{"compound": "Y2AuZn4Ga3", "space_group": "P-4m2, No. 115", "method": "DFT (r2SCAN)", "elastic modulus c11 [GPa]": 144, "elastic modulus c12 [GPa]": 48.0, "elastic modulus c13 [GPa]": 76.0, "elastic modulus c33 [GPa]": 144, "elastic modulus c44 [GPa]": 44.2, "elastic modulus c66 [GPa]": 41.6}